Simulation summary

Formula; Symmetry; Case; Method; Remark; Result; experimental value
ordered Cs₀.₅Na₀.₅RuO₄; No. 12; -; r2SCAN shifted to the HSE06 gap; -; "refractive index at long wavelengths 1.94; electronic permittivity 3.75; refractive index at 589 nm 1.95; birefringence at long wavelengths 0.102; birefringence at 589 nm 0.073; onset of direct absorption at 1 per μm 1.59 eV"; -
CoMn; No. 221; -; DFT-r2SCAN; -; "shear modulus 116 GPa; Young's modulus 294 GPa; Poisson ratio 0.26; density 8.24 g/cm³; hydrostatic bulk modulus 205 GPa; universal anisotropy index 0.28"; -
GeNi₆Zn; No. 187; -; DFT-r2SCAN; -; "nearest neighbours (Ni–Ni) 2.47 Å; nearest neighbours (Ni–Zn) 2.49 Å; nearest neighbours (Ni–Ge) 2.50 Å"; -
N₃Nb₂Ta; No. 8; -; BEEF-vdW; -; volume 11 Å³ per atom; -
BeHgTe₂; No. 122; hydrogen in an interstitial position (Hᵢ); r2SCAN, against HSE06's band edges; -; "defect's donor level, below the conduction-band bottom 0.84 eV; defect's acceptor level, above the valence-band top 1.00 eV; defect's deepest level, from the nearer band edge 0.84 eV; formation energy of interstitial H⁺ at the valence-band top 1.05 eV"; -
Hf₂Se₄Te₂Zr; No. 164; ε_biax = +1.5% in the (0001) plane, all other strains zero; HSE03; doubtful: the smearing may have much effect on the result; computed smallest direct gap 0.679 eV; -
3C-SiC; F-43m; B on Si's site next to P on Si's site; DFT-r2SCAN; -; lowest energy found relative to the nearest pair (charge 0, 4.36 Å apart) 0.16 eV; -
AgGeBO4; I-4; -; DFT-r2SCAN; -; "hole mass (in the ab plane) 3.0 m_e; hole mass (along c) 9.1 m_e"; -
YAl₇N₈; Cm; Mn-on-Y substitution; DFT-HSE06; -; "transition level above valence band (+2/+1) 0.74 eV; transition level below conduction band (+2/+1) 3.79 eV; transition level above valence band (+1/0) 1.40 eV; transition level below conduction band (+1/0) 3.13 eV; transition level above valence band (0/-1) 2.12 eV; transition level below conduction band (0/-1) 2.41 eV"; -
BaAlSbSe4; P21/m; 121Sb Mössbauer spectrum; r2SCAN+rVV10; -; "isomer shift against InSb (Sb) -5.91 mm/s; quadrupole coupling (Sb) 7.20 mm/s; field gradient Vzz (Sb) -16.4 ×10²¹ V/m²; field gradient's asymmetry (Sb) 0.48"; -
HfInPd₂; No. 123; -; DFT-PBEsol; -; bulk modulus 156 GPa; -
F₂OSn₂; No. 137; -; DFT-r2SCAN; -; "energy above hull 86 meV/atom; cohesive energy 4.15 eV/atom; density 5.61 g/cm³; formation energy with spin-orbit coupling -1.909 eV/atom"; F2OSn2 (C2/m): density = 5.11 g/cm³ (single crystal, measured density)